Computed values

compound; space group; system; observed; functional; result
iron iridium phosphide FeIrP; Pnma; -; -; DFT-r2SCAN; "mass per unit volume 11.72 g/cc; E_hull (compound itself excluded from the hull) 136 meV atom⁻¹; cohesive energy per atom 5.42 eV per atom; total DOS at the Fermi energy 0.35 per eV per atom"
FeO(OH) (iron(III) oxide-hydroxide); P2_12_12_1; -; FeO(OH) (goethite (α), Pnma): density 4.3 g/cm³; r2SCAN+U; "mass per unit volume 2.70 g/cc; E_hull (compound itself excluded from the hull) 137 meV atom⁻¹"
CsBrF2; R-3m; -; -; r2SCAN+rVV10; "mass per unit volume 4.62 g/cc; E_hull (compound itself excluded from the hull) -46 meV atom⁻¹; cohesive energy per atom 2.96 eV per atom"
lanthanum iridium silicide LaIrSi; I4_1md; -; -; DFT-PBE; "mass per unit volume 9.08 g/cc; E_hull (compound itself excluded from the hull) 49 meV atom⁻¹; cohesive energy per atom 6.31 eV per atom; total DOS at the Fermi energy 0.52 per eV per atom"
lithium beryllium vanadium oxide LiBeVO4; I2_12_12_1; -; -; DFT-r2SCAN; "mass per unit volume 3.16 g/cc; E_hull (compound itself excluded from the hull) 44 meV atom⁻¹; cohesive energy per atom 5.67 eV per atom"
CdTc2O8; P-3m1; -; -; DFT-r2SCAN; "mass per unit volume 3.69 g/cc; E_hull (compound itself excluded from the hull) -132 meV atom⁻¹; cohesive energy per atom 4.79 eV per atom"
niningerite (magnesium sulphide); -; +1.5% uniaxial strain along [110]; unstrained MgS (cubic, Fm-3m): density 2.68 g/cm³ (theoretical density); DFT-PBEsol; "mass per unit volume 2.671 g/cc; mean nearest-neighbour distance 2.582 Å; shortest S–neighbor distance in the first coordination shell 2.582 Å; longest S bond length in the first coordination shell 2.605 Å; average strain perpendicular to the loading direction -0.320 %"
MoO3·2H2O; P1; -; H2MoO4(H2O) (P21/c): density 3.124 g/cm³ (288 K); r2SCAN+U+rVV10; "mass per unit volume 2.80 g/cc; E_hull (compound itself excluded from the hull) 23 meV atom⁻¹"
Tl3Mo2Cl9; R3m; -; -; r2SCAN+U; "mass per unit volume 4.83 g/cc; E_hull (compound itself excluded from the hull) -29 meV atom⁻¹"
Zn2Si2O3(BO3)2; P2_1; -; -; r2SCAN+rVV10; "mass per unit volume 3.08 g/cc; E_hull (compound itself excluded from the hull) 92 meV atom⁻¹; cohesive energy per atom 5.90 eV per atom"
half-Heusler MnPdSb; -; -; -; DFT-r2SCAN; "mass per unit volume 7.62 g/cc; E_hull (compound itself excluded from the hull) 242 meV atom⁻¹; cohesive energy per atom 3.53 eV per atom; total DOS at the Fermi energy 0.36 per eV per atom"
Si2O3(OH)2; P21; -; Si2O3(OH)2 (monoclinic, P2/c): density 2.06 g/cm³; r2SCAN+rVV10; "mass per unit volume 2.22 g/cc; cohesive energy per atom 5.53 eV per atom"
ZnMnO2; Cm; -; -; r2SCAN+U; "mass per unit volume 5.05 g/cc; E_hull (compound itself excluded from the hull) 17 meV atom⁻¹"
CuNbN2; R-3m; -; -; r2SCAN+rVV10; "mass per unit volume 6.23 g/cc; E_hull (compound itself excluded from the hull) 149 meV atom⁻¹; cohesive energy per atom 5.74 eV per atom"
Ba2LuBiO6; Fm-3m; -; -; r2SCAN+rVV10; "mass per unit volume 8.16 g/cc; cohesive energy per atom 5.62 eV per atom"
SrSi2O2N2; Cmc2_1; -; SrSi2O2N2 (P1): density 3.77 g/cm³ (Eu2+-activated phosphor); DFT-PBE; "mass per unit volume 3.80 g/cc; E_hull (compound itself excluded from the hull) 24 meV atom⁻¹; cohesive energy per atom 5.95 eV per atom"
K2ICl2; I4/m; -; -; DFT-r2SCAN; "mass per unit volume 2.63 g/cc; E_hull (compound itself excluded from the hull) 77 meV atom⁻¹; cohesive energy per atom 2.82 eV per atom"
GaAsO4 (gallium orthoarsenate); P-42_1m; -; GaAsO4 (hexagonal, P3121): density 4.2 g/cm³ (calculated from X-ray cell); r2SCAN+rVV10; "mass per unit volume 6.14 g/cc; E_hull (compound itself excluded from the hull) 18 meV atom⁻¹; cohesive energy per atom 4.60 eV per atom"
Pt2HfTe2; R-3m; -; -; optB88-vdW; "mass per unit volume 11.37 g/cc; total DOS at the Fermi energy 0.64 per eV per atom"
PrPd6Zn intermetallic; Fm-3m; -; -; DFT-r2SCAN; "mass per unit volume 10.62 g/cc; E_hull (compound itself excluded from the hull) 88 meV atom⁻¹; total DOS at the Fermi energy 0.50 per eV per atom"
BeCO3; P1; -; -; r2SCAN+rVV10; "mass per unit volume 2.59 g/cc; cohesive energy per atom 6.01 eV per atom"
cesium lithium iridium fluoride Cs2LiIrF6; Fm-3m; -; -; DFT-r2SCAN; "mass per unit volume 6.10 g/cc; E_hull (compound itself excluded from the hull) 56 meV atom⁻¹; cohesive energy per atom 4.05 eV per atom"
NaMgAl(CN2)F4; Pnma; -; -; DFT-r2SCAN; "mass per unit volume 2.74 g/cc; cohesive energy per atom 5.15 eV per atom"
Ni2OsIr3 intermetallic; P4/mmm; -; -; DFT-r2SCAN; "mass per unit volume 18.80 g/cc; cohesive energy per atom 6.42 eV per atom; total DOS at the Fermi energy 1.09 per eV per atom"